We ran GGA-PBE on orthorhombic HfZr3C3N in #38 and found that its unit cell volume is 203.6 Å³, its number of formula units Z is 2 and its volume per atom is 12.72 Å³.